In2PAs (F-43m) was studied in DFT-PBEsol, where its volume of the conventional unit cell equals 1704 Å³ and its number of formula units Z equals 16.

ZnHg5S5Te (Cm) was studied in r2SCAN0, where its volume of the conventional unit cell equals 649.0 Å³, its number of atoms in the cell equals 24 and its volume per atom equals 27.04 Å³.

Within DFT-r2SCAN, B2PSb (C2/m) is found to have a volume of the conventional unit cell of 103.0 Å³, a number of atoms in the cell of 8 and a volume per atom of 12.87 Å³.

Within rVV10, C18H4I4N4S4 (P-1) is found to have a volume of the conventional unit cell of 534.9 Å³ and a number of formula units Z of 1.

Within DFT-r2SCAN, TiWOs intermetallic (I4mm) is found to have a volume of the conventional unit cell (Z = 2) of 90.78 Å³.

the zirconium titanium nitride ZrTi4N5 (I4/m) was studied in GFN1-xTB (tight binding), where its volume of the conventional unit cell equals 186.9 Å³ and its number of formula units Z equals 2.

the strontium magnesium nitride Sr3MgN (Pm-3m) was studied in r2SCAN+D3(BJ), where its volume of the conventional unit cell equals 151.9 Å³, its number of atoms in the cell equals 5 and its volume per atom equals 30.37 Å³.

the indium chromium tin chloride In2CrSnCl6 (P-1) was studied in r2SCAN+U+rVV10, where its volume of the conventional unit cell equals 275.1 Å³ and its number of formula units Z equals 1.

PNF2 (Cmc21) was studied in HSE06+D3, where its volume of the conventional unit cell (Z = 4) equals 224.0 Å³.

Na2GdCl5 (Pnma) was studied in DFT-r2SCAN, where its volume of the conventional unit cell (Z = 4) equals 759.4 Å³ and its volume per atom equals 23.73 Å³.

BiSb3S2Se4 (Pm) was studied in rVV10, where its volume of the conventional unit cell (Z = 1) equals 276.2 Å³.

Within r2SCAN+rVV10, HfIrNi2Ge2 (P4mm) is found to have a volume of the conventional unit cell of 84.55 Å³ and a number of formula units Z of 1.

Er2Fe3Ga intermetallic (R-3m) was studied in DFT-r2SCAN, where its volume of the conventional unit cell (hexagonal axes, Z = 3) equals 299.2 Å³.

Within rev-vdW-DF2, KRhTe2 (P-3m1) is found to have a volume of the conventional unit cell (Z = 1) of 115.4 Å³.

Within DFT-r2SCAN, the manganese cobalt silicide Mn2CoSi (P4/nmm) is found to have a volume of the conventional unit cell (8 atoms) of 90.00 Å³.

Within PET-OMat-S (machine-learned potential), the manganese cobalt phosphide MnCoP (P-62m) is found to have a volume of the conventional unit cell of 101.8 Å³ and a number of atoms in the cell of 9.

Within DFT-PBEsol, the calcium nickel manganese germanide CaNiMnGe2 (I-4m2) is found to have a volume of the conventional unit cell (Z = 2) of 164.4 Å³ and a volume per atom of 16.44 Å³.

thallium bismuth ditelluride (R-3m) was studied in optB86b-vdW, where its volume of the conventional unit cell (hexagonal axes) equals 419.3 Å³ and its number of atoms in the cell equals 12.

the barium magnesium chromium oxide Ba2MgCrO6 (P4/mmm) was studied in CHGNet 0.3.0 (machine-learned potential), where its volume of the conventional unit cell equals 135.5 Å³ and its number of formula units Z equals 1.

AlNiAsSe (P3m1) was studied in r2SCAN+rVV10, where its volume of the conventional unit cell (Z = 17) equals 1247 Å³.

Within r2SCAN+U+rVV10, RbScVBr6 (P-31c) is found to have a volume of the conventional unit cell of 608.9 Å³, a number of atoms in the cell of 18 and a volume per atom of 33.83 Å³.

La4P3Se (I4/mmm) was studied in SevenNet-0 (machine-learned potential), where its volume of the conventional unit cell (Z = 2) equals 445.8 Å³.

cadmium(II) telluride (Pm-3m) was studied in PET-MAD-S 1.6 (machine-learned potential), where its volume of the conventional unit cell equals 53.60 Å³ and its number of formula units Z equals 1.

Within DFT-r2SCAN, VBi8Sb7O32 (P-1) is found to have a volume of the conventional unit cell (48 atoms) of 626.4 Å³ and a volume per atom of 13.05 Å³.

TiWO5 (I4mm) was studied in DFT-r2SCAN, where its volume of the conventional unit cell equals 243.9 Å³ and its number of atoms in the cell equals 14.

the sodium lithium calcium phosphide Na2Li2CaP2 (R-3m) was studied in PET-MAD-S 1.6 (machine-learned potential), where its volume of the conventional unit cell (hexagonal axes) equals 410.3 Å³, its number of atoms in the cell equals 21 and its volume per atom equals 19.54 Å³.

Within PBE+D3(BJ), Bi3SbSe3Te3 (R3m) is found to have a volume of the conventional unit cell (hexagonal axes, Z = 3) of 906.9 Å³ and a volume per atom of 30.23 Å³.

MgCeNi2P2 (P-3m1) was studied in OFR2, where its volume of the conventional unit cell equals 91.72 Å³, its number of atoms in the cell equals 6 and its volume per atom equals 15.29 Å³.

the titanium platinum phosphide TiPt5P (P4/mmm) was studied in DFT-r2SCAN, where its volume of the conventional unit cell (7 atoms) equals 106.4 Å³ and its volume per atom equals 15.19 Å³.

Within r2SCAN+U+rVV10, aubertite (CuAl(SO4)2Cl·14H2O) is found to have a volume of the conventional unit cell (Z = 1) of 498.9 Å³.

ordered Ta0.5Nb0.5SiN3 (C2/c) was studied in DFT-r2SCAN, where its volume of the conventional unit cell equals 427.2 Å³ and its number of atoms in the cell equals 40.

Within DFT-r2SCAN, ScNi4As2 (P42/mnm) is found to have a volume of the conventional unit cell (14 atoms) of 184.0 Å³.